| Formula | Space group | Functional | Result |
|---|---|---|---|
| orthorhombic SrZnGaAl2 | Imm2, No. 44 | r2SCAN | quadrupole coupling size (Zn) 10.1 MHz; highest NQR line (Zn) 3.03 MHz; field gradient Vzz (Ga) 2.29 ×10²¹ V/m²; field gradient's asymmetry (Ga) 0.54; quadrupole coupling size (Ga) 9.46 MHz; highest NQR line (Ga) 4.96 MHz |
| LaRuPN | P4/nmm | r2SCAN | quadrupole coupling size (N) 0.518 MHz; highest NQR line (N) 0.388 MHz |
| GdCoSi2 | Cmcm | r2SCAN | quadrupole coupling size (Co) 6.00 MHz; highest NQR line (Co) 1.27 MHz |
| Ba2In2Sb2P | P-1 | r2SCAN+rVV10 | quadrupole coupling size (In) 108 MHz; highest NQR line (In) 18.0 MHz; field gradient Vzz (Sb) -32.3 ×10²¹ V/m²; field gradient's asymmetry (Sb) 0.65; quadrupole coupling size (Sb) 424 MHz; highest NQR line (Sb) 119 MHz |
| monoclinic MnAlF5 | C2/c, No. 15 | r2SCAN+U | quadrupole coupling size (Al) 5.22 MHz; highest NQR line (Al) 1.42 MHz |
| KMn(CO3)F | P-6c2 | r2SCAN+U | quadrupole coupling size (O) 7.40 MHz; highest NQR line (O) 2.06 MHz; field gradient Vzz (F) 6.44 ×10²¹ V/m²; field gradient's asymmetry (F) 0.00 |
| Hf2MnCo5B2 | P4/mbm | r2SCAN | quadrupole coupling size (Mn) 11.4 MHz; highest NQR line (Mn) 3.42 MHz; field gradient Vzz (B) -0.24 ×10²¹ V/m²; field gradient's asymmetry (B) 0.51; quadrupole coupling size (B) 0.240 MHz; highest NQR line (B) 0.125 MHz |
| monoclinic SrLaAlS4 | P21/m, No. 11 | r2SCAN | quadrupole coupling size (La) 51.9 MHz; highest NQR line (La) 10.0 MHz; field gradient Vzz (Al) -0.72 ×10²¹ V/m²; field gradient's asymmetry (Al) 0.39; quadrupole coupling size (Al) 2.55 MHz; highest NQR line (Al) 0.742 MHz |
| hexagonal Zr2NiZn3 | P63/mmc, No. 194 | r2SCAN | quadrupole coupling size (Ni) 1.94 MHz; highest NQR line (Ni) 0.969 MHz; field gradient Vzz (Zn) 2.67 ×10²¹ V/m²; field gradient's asymmetry (Zn) 0.83; quadrupole coupling size (Zn) 7.87 MHz; highest NQR line (Zn) 2.14 MHz |
| tetragonal Sr2Au3ZnSn4 | P-4m2, No. 115 | r2SCAN | quadrupole coupling size (Zn) 9.67 MHz; highest NQR line (Zn) 2.90 MHz |
| orthorhombic GdThPd2 | Amm2, No. 38 | r2SCAN | quadrupole coupling size (Th) 703 MHz; highest NQR line (Th) 197 MHz |
| Ca2GaGe | Amm2 | r2SCAN | quadrupole coupling size (Ge) 18.3 MHz; highest NQR line (Ge) 2.83 MHz |